double perovskite Y2NiMnO6 by r²SCAN+U → square root of the a-axis mean-square displacement of Y at 298 K 0.067 angstrom, rms displacement u_rms of Y along [010] at T = 298 K 0.061 angstrom, rms thermal displacement of Y atoms parallel to c at 298 K 0.067 angstrom, square root of the a-axis mean-square displacement of Ni at 298 K 0.062 angstrom, rms displacement u_rms of Ni along [010] at T = 298 K 0.061 angstrom, rms thermal displacement of Ni atoms parallel to c at 298 K 0.059 angstrom
tetragonal Ga2SnTe (space group I-42d, no. 122) by r²SCAN+rVV10 → rms thermal displacement of Ga atoms parallel to c at 298 K 0.122 angstrom, u_rms,⊥c(Ga, 298 K) 0.122 angstrom, rms thermal displacement of Sn atoms parallel to c at 298 K 0.116 angstrom, u_rms,⊥c(Sn, 298 K) 0.115 angstrom, rms thermal displacement of Te atoms parallel to c at 298 K 0.107 angstrom, u_rms,⊥c(Te, 298 K) 0.109 angstrom
rhombohedral La2MgRuO6 (space group R-3, no. 148) by r2SCAN meta-GGA → rms thermal displacement of O atoms parallel to c at 298 K 0.103 angstrom, u_rms,⊥c(O, 298 K) 0.088 angstrom
tetragonal RbCuBr3 (space group I4/mmm, no. 139) by r²SCAN+rVV10 → rms thermal displacement of Rb atoms parallel to c at 298 K 0.182 angstrom, u_rms,⊥c(Rb, 298 K) 0.169 angstrom, rms thermal displacement of Cu atoms parallel to c at 298 K 0.139 angstrom, u_rms,⊥c(Cu, 298 K) 0.135 angstrom, rms thermal displacement of Br atoms parallel to c at 298 K 0.164 angstrom, u_rms,⊥c(Br, 298 K) 0.160 angstrom
chalcopyrite AgInSe2 (space group I-42d) by r²SCAN+rVV10 → rms thermal displacement of Ag atoms parallel to c at 298 K 0.210 angstrom, u_rms,⊥c(Ag, 298 K) 0.215 angstrom, rms thermal displacement of In atoms parallel to c at 298 K 0.135 angstrom, u_rms,⊥c(In, 298 K) 0.140 angstrom, rms thermal displacement of Se atoms parallel to c at 298 K 0.159 angstrom, u_rms,⊥c(Se, 298 K) 0.144 angstrom
LiTiO(AsO4) (space group Pnma) by r2SCAN meta-GGA → square root of the a-axis mean-square displacement of Li at 298 K 0.179 angstrom, rms displacement u_rms of Li along [010] at T = 298 K 0.159 angstrom, rms thermal displacement of Li atoms parallel to c at 298 K 0.128 angstrom, square root of the a-axis mean-square displacement of Ti at 298 K 0.069 angstrom, rms displacement u_rms of Ti along [010] at T = 298 K 0.066 angstrom, rms thermal displacement of Ti atoms parallel to c at 298 K 0.070 angstrom
Y2SiO5 (space group Pnma) by r2SCAN meta-GGA → square root of the a-axis mean-square displacement of Y at 298 K 0.067 angstrom, rms displacement u_rms of Y along [010] at T = 298 K 0.057 angstrom, rms thermal displacement of Y atoms parallel to c at 298 K 0.068 angstrom, square root of the a-axis mean-square displacement of Si at 298 K 0.056 angstrom, rms displacement u_rms of Si along [010] at T = 298 K 0.112 angstrom, rms thermal displacement of Si atoms parallel to c at 298 K 0.056 angstrom
monoclinic Ba2Ag2NpS5 (space group C2/m, no. 12) by r²SCAN+rVV10 → square root of the a-axis mean-square displacement of Np at 298 K 0.086 angstrom, rms displacement u_rms of Np along [010] at T = 298 K 0.075 angstrom, rms thermal displacement of Np atoms parallel to c at 298 K 0.089 angstrom, square root of the a-axis mean-square displacement of S at 298 K 0.103 angstrom, rms displacement u_rms of S along [010] at T = 298 K 0.099 angstrom, rms thermal displacement of S atoms parallel to c at 298 K 0.107 angstrom
orthorhombic La2YSbO7 (space group Imma, no. 74) by r2SCAN meta-GGA → square root of the a-axis mean-square displacement of La at 298 K 0.089 angstrom, rms displacement u_rms of La along [010] at T = 298 K 0.068 angstrom, rms thermal displacement of La atoms parallel to c at 298 K 0.084 angstrom, square root of the a-axis mean-square displacement of Y at 298 K 0.065 angstrom, rms displacement u_rms of Y along [010] at T = 298 K 0.061 angstrom, rms thermal displacement of Y atoms parallel to c at 298 K 0.064 angstrom
rhombohedral CdInSbTe (space group R3m, no. 160) by r²SCAN+rVV10 → rms thermal displacement of Cd atoms parallel to c at 298 K 0.145 angstrom, u_rms,⊥c(Cd, 298 K) 0.158 angstrom, rms thermal displacement of In atoms parallel to c at 298 K 0.139 angstrom, u_rms,⊥c(In, 298 K) 0.131 angstrom, rms thermal displacement of Sb atoms parallel to c at 298 K 0.128 angstrom, u_rms,⊥c(Sb, 298 K) 0.122 angstrom
rhombohedral Sr3ScRhO6 (space group R-3c, no. 167) by r2SCAN meta-GGA → rms thermal displacement of Sr atoms parallel to c at 298 K 0.074 angstrom, u_rms,⊥c(Sr, 298 K) 0.072 angstrom, rms thermal displacement of Sc atoms parallel to c at 298 K 0.061 angstrom, u_rms,⊥c(Sc, 298 K) 0.064 angstrom, rms thermal displacement of Rh atoms parallel to c at 298 K 0.051 angstrom, u_rms,⊥c(Rh, 298 K) 0.056 angstrom
K2Cu2GeS4 (space group P2/c) by r2SCAN meta-GGA → square root of the a-axis mean-square displacement of Ge at 298 K 0.100 angstrom, rms displacement u_rms of Ge along [010] at T = 298 K 0.104 angstrom, rms thermal displacement of Ge atoms parallel to c at 298 K 0.101 angstrom, square root of the a-axis mean-square displacement of S at 298 K 0.115 angstrom, rms displacement u_rms of S along [010] at T = 298 K 0.114 angstrom, rms thermal displacement of S atoms parallel to c at 298 K 0.117 angstrom
monoclinic Na2PdF4 (space group P21/c, no. 14) by r2SCAN meta-GGA → square root of the a-axis mean-square displacement of Na at 298 K 0.124 angstrom, rms displacement u_rms of Na along [010] at T = 298 K 0.122 angstrom, rms thermal displacement of Na atoms parallel to c at 298 K 0.140 angstrom, square root of the a-axis mean-square displacement of Pd at 298 K 0.107 angstrom, rms displacement u_rms of Pd along [010] at T = 298 K 0.092 angstrom, rms thermal displacement of Pd atoms parallel to c at 298 K 0.102 angstrom
tetragonal Hg2CdZnS4 (space group I-42m, no. 121) by r2SCAN meta-GGA → rms thermal displacement of S atoms parallel to c at 298 K 0.115 angstrom, u_rms,⊥c(S, 298 K) 0.118 angstrom
tetragonal BaS3 (space group P-421m, no. 113) by r²SCAN+rVV10 → rms thermal displacement of Ba atoms parallel to c at 298 K 0.096 angstrom, u_rms,⊥c(Ba, 298 K) 0.113 angstrom, rms thermal displacement of S atoms parallel to c at 298 K 0.115 angstrom, u_rms,⊥c(S, 298 K) 0.105 angstrom
Sc3ZrN4 (space group Cmmm) by r2SCAN meta-GGA → square root of the a-axis mean-square displacement of Sc at 298 K 0.054 angstrom, rms displacement u_rms of Sc along [010] at T = 298 K 0.054 angstrom, rms thermal displacement of Sc atoms parallel to c at 298 K 0.055 angstrom, square root of the a-axis mean-square displacement of Zr at 298 K 0.050 angstrom, rms displacement u_rms of Zr along [010] at T = 298 K 0.051 angstrom, rms thermal displacement of Zr atoms parallel to c at 298 K 0.049 angstrom
trigonal Li2SiF6 (space group P321, no. 150) by r2SCAN meta-GGA → rms thermal displacement of Li atoms parallel to c at 298 K 0.130 angstrom, u_rms,⊥c(Li, 298 K) 0.125 angstrom, rms thermal displacement of Si atoms parallel to c at 298 K 0.087 angstrom, u_rms,⊥c(Si, 298 K) 0.080 angstrom, rms thermal displacement of F atoms parallel to c at 298 K 0.108 angstrom, u_rms,⊥c(F, 298 K) 0.103 angstrom
orthorhombic BiMg2IrO8 (space group Cmmm, no. 65) by r2SCAN meta-GGA → square root of the a-axis mean-square displacement of Bi at 298 K 0.062 angstrom, rms displacement u_rms of Bi along [010] at T = 298 K 0.087 angstrom, rms thermal displacement of Bi atoms parallel to c at 298 K 0.056 angstrom, square root of the a-axis mean-square displacement of Mg at 298 K 0.083 angstrom, rms displacement u_rms of Mg along [010] at T = 298 K 0.075 angstrom, rms thermal displacement of Mg atoms parallel to c at 298 K 0.071 angstrom
tetragonal Cs2HgO2 (space group I4/mmm, no. 139) by r²SCAN+rVV10 → rms thermal displacement of Cs atoms parallel to c at 298 K 0.153 angstrom, u_rms,⊥c(Cs, 298 K) 0.148 angstrom, rms thermal displacement of Hg atoms parallel to c at 298 K 0.145 angstrom, u_rms,⊥c(Hg, 298 K) 0.146 angstrom, rms thermal displacement of O atoms parallel to c at 298 K 0.150 angstrom, u_rms,⊥c(O, 298 K) 0.176 angstrom
orthorhombic Rb2Co3S4 (space group Ibam, no. 72) by r2SCAN meta-GGA → square root of the a-axis mean-square displacement of Rb at 298 K 0.142 angstrom, rms displacement u_rms of Rb along [010] at T = 298 K 0.139 angstrom, rms thermal displacement of Rb atoms parallel to c at 298 K 0.141 angstrom, square root of the a-axis mean-square displacement of Co at 298 K 0.106 angstrom, rms displacement u_rms of Co along [010] at T = 298 K 0.108 angstrom, rms thermal displacement of Co atoms parallel to c at 298 K 0.114 angstrom
hexagonal PdO2 (space group P63mc, no. 186) by r²SCAN+rVV10 → rms thermal displacement of Pd atoms parallel to c at 298 K 0.092 angstrom, u_rms,⊥c(Pd, 298 K) 0.050 angstrom, rms thermal displacement of O atoms parallel to c at 298 K 0.097 angstrom, u_rms,⊥c(O, 298 K) 0.069 angstrom
orthorhombic K3Zn(NO3)Cl4 (space group Pnma, no. 62) by r2SCAN meta-GGA → square root of the a-axis mean-square displacement of N at 298 K 0.141 angstrom, rms displacement u_rms of N along [010] at T = 298 K 0.160 angstrom, rms thermal displacement of N atoms parallel to c at 298 K 0.145 angstrom, square root of the a-axis mean-square displacement of Cl at 298 K 0.202 angstrom, rms displacement u_rms of Cl along [010] at T = 298 K 0.188 angstrom, rms thermal displacement of Cl atoms parallel to c at 298 K 0.177 angstrom
FeS2O6 (space group P-1) by r²SCAN+U → square root of the a-axis mean-square displacement of Fe at 298 K 0.101 angstrom, rms displacement u_rms of Fe along [010] at T = 298 K 0.096 angstrom, rms thermal displacement of Fe atoms parallel to c at 298 K 0.110 angstrom, square root of the a-axis mean-square displacement of S at 298 K 0.104 angstrom, rms displacement u_rms of S along [010] at T = 298 K 0.107 angstrom, rms thermal displacement of S atoms parallel to c at 298 K 0.108 angstrom
NiPt(BO3)2 (space group R-3) by r²SCAN+U → rms thermal displacement of O atoms parallel to c at 298 K 0.079 angstrom, u_rms,⊥c(O, 298 K) 0.062 angstrom